DFT results

platinum disulfide (PtS2) (space group R-3m, rhombohedral) was studied in r2SCAN+rVV10, where its average self-force constant of Pt equals 357 N/m and its average self-force constant of S equals 178 N/m. Ag2O(SO4) (space group C2/m) was studied in r2SCAN meta-GGA, where its average self-force constant of Ag equals 187 N/m, its average self-force constant of S equals 1080 N/m and its average self-force constant of O equals 296 N/m. acetic acid (C2H4O2) (space group Pna2_1, orthorhombic) was studied in r2SCAN+rVV10, where its average self-force constant of C equals 878 N/m, its average self-force constant of H equals 222 N/m and its average self-force constant of O equals 500 N/m. Within r2SCAN meta-GGA, SrCaB5O9Cl·H2O (space group P1, triclinic) is found to have an average self-force constant of Sr of 92 N/m, an average self-force constant of Ca of 104 N/m, an average self-force constant of H of 263 N/m, an average self-force constant of B of 588 N/m, an average self-force constant of O of 441 N/m and an average self-force constant of Cl of 48 N/m. ZrGe2O6 (space group P-31m, trigonal) was studied in r2SCAN meta-GGA, where its average self-force constant of Zr equals 287 N/m, its average self-force constant of Ge equals 448 N/m and its average self-force constant of O equals 253 N/m. Within r2SCAN meta-GGA, Cu6MnTaSe8 (space group F-43m, cubic) is found to have an average self-force constant of Cu of 80 N/m, an average self-force constant of Mn of 187 N/m, an average self-force constant of Ta of 359 N/m and an average self-force constant of Se of 140 N/m. Bi4Ta2O11 (space group P-1) was studied in r2SCAN meta-GGA, where its average self-force constant of Bi equals 191 N/m, its average self-force constant of Ta equals 453 N/m and its average self-force constant of O equals 175 N/m. Within r2SCAN meta-GGA, BaBi2Mo4O16 (space group C2/c, monoclinic) is found to have an average self-force constant of Ba of 72 N/m, an average self-force constant of Bi of 140 N/m, an average self-force constant of Mo of 890 N/m and an average self-force constant of O of 236 N/m. Within r2SCAN meta-GGA, Ba3AlHO4 (space group Pnma) is found to have an average self-force constant of Ba of 99 N/m, an average self-force constant of Al of 469 N/m, an average self-force constant of O of 163 N/m and an average self-force constant of H of 29 N/m. Within r2SCAN+rVV10, RhSbS4 (space group C2/m, monoclinic) is found to have an average self-force constant of Rh of 304 N/m, an average self-force constant of Sb of 226 N/m and an average self-force constant of S of 149 N/m. CrSiF6·4H2O (space group P2_1/c, monoclinic) was studied in r2SCAN+U+rVV10, where its average self-force constant of Cr equals 249 N/m, its average self-force constant of H equals 274 N/m, its average self-force constant of Si equals 626 N/m, its average self-force constant of O equals 602 N/m and its average self-force constant of F equals 176 N/m. B20 iron monosilicide was studied in r2SCAN meta-GGA, where its average self-force constant of Fe equals 231 N/m and its average self-force constant of Si equals 187 N/m. CaMg6NiO8 (space group P4/mmm, tetragonal) was studied in r2SCAN+U, where its average self-force constant of Ca equals 300 N/m, its average self-force constant of Mg equals 164 N/m, its average self-force constant of Ni equals 164 N/m and its average self-force constant of O equals 181 N/m. Cs3Pb2(CO3)3I (space group C2/m, monoclinic) was studied in r2SCAN meta-GGA, where its average self-force constant of Cs equals 31 N/m, its average self-force constant of Pb equals 126 N/m, its average self-force constant of C equals 862 N/m, its average self-force constant of O equals 367 N/m and its average self-force constant of I equals 20 N/m. Within r2SCAN meta-GGA, Li2BeSiS4 (space group I-4) is found to have an average self-force constant of Li of 48 N/m, an average self-force constant of Be of 128 N/m, an average self-force constant of Si of 316 N/m and an average self-force constant of S of 164 N/m. Within r2SCAN+rVV10, niobium tetrafluoride (NbF4) (space group I4/mmm, tetragonal) is found to have an average self-force constant of Nb of 512 N/m and an average self-force constant of F of 146 N/m.